| compound | space group | functional | result |
|---|---|---|---|
| Nb8Ge | Fmmm | PET-OMat-S (machine-learned potential) | unit-cell volume (36 atoms) 649.4 Å³; volume per atom 18.04 Å³ |
| HfTi2 | P-6m2 | rev-vdW-DF2 | unit-cell volume (Z = 1) 55.54 Å³ |
| Fe6Co2Pt | Immm | PET-OMat-S (machine-learned potential) | unit-cell volume 220.1 Å³; number of atoms in the cell 18; volume per atom 12.23 Å³ |
| Al2Ga2N3As | Cm | DFT-HSE06 | unit-cell volume (16 atoms) 213.4 Å³; volume per atom 13.34 Å³ |
| BaSr3CaTe5 | Cm | DFT-r2SCAN | unit-cell volume 757.4 Å³; number of formula units Z 2 |
| Cs2Pb2O3 | Cmcm | r²SCAN+rVV10 | unit-cell volume (28 atoms) 735.0 Å³ |
| SrHgSn | P6_3mc | BEEF-vdW | unit-cell volume 186.3 Å³; number of formula units Z 2 |
| SrNi2B2N | I4/mmm | DFT-HSE06 | unit-cell volume (12 atoms) 134.2 Å³; volume per atom 11.18 Å³ |
| Zn2SbBr | I-42d | r²SCAN+rVV10 | unit-cell volume 444.6 Å³; number of formula units Z 4; volume per atom 27.79 Å³ |
| Nb2CrCN2 | Pm | AM05 | unit-cell volume 59.64 Å³; number of atoms in the cell 6 |
| Al2B4N5As | Cm | r²SCAN+rVV10 | unit-cell volume (Z = 2) 298.6 Å³ |
| HfW2S8 | P-3m1 | DFT (LDA) | unit-cell volume (Z = 1) 257.2 Å³; volume per atom 23.38 Å³ |
| Nb2RhSi2 | P4/mbm | PET-OMat-S (machine-learned potential) | unit-cell volume (Z = 2) 151.9 Å³ |
| LaCrO4(OH) | P2_1/c | DFT-r2SCAN | unit-cell volume 418.9 Å³; number of formula units Z 4 |
| Pt3In2Bi | Cmcm | r²SCAN+rVV10 | unit-cell volume (Z = 4) 499.0 Å³; volume per atom 20.79 Å³ |
| NiCo2Ge2 | Pmma | vdW-DF3-opt1 | unit-cell volume 121.9 Å³; number of atoms in the cell 10 |
| NaLi2Rh3S6 | R-3 | SOGGA | unit-cell volume (hexagonal axes) 576.3 Å³; number of atoms in the cell 36; volume per atom 16.01 Å³ |
| K2BeO2 | I4/mmm | DFT-PBEsol | unit-cell volume 177.7 Å³; number of atoms in the cell 10; volume per atom 17.77 Å³ |
| Sc2TiP3 | P-3m1 | MACE-MPA-0 (machine-learned potential) | unit-cell volume 104.1 Å³; number of atoms in the cell 6 |
| LiInSeTe | P3m1 | DFT-PBE | unit-cell volume 99.78 Å³; number of atoms in the cell 4; volume per atom 24.94 Å³ |
| CePt | Cmcm | DFT-PBE | unit-cell volume (Z = 4) 189.6 Å³ |
| Au2HfAl | Fm-3m | DFT-r2SCAN | unit-cell volume 284.0 Å³; number of formula units Z 4 |
| V2MoAl | P4_2/mmc | DFT-PBEsol | unit-cell volume 111.6 Å³; number of atoms in the cell 8 |
| CaLu4ON4 | I4/mmm | DFT-r2SCAN | unit-cell volume 802.8 Å³; number of atoms in the cell 60 |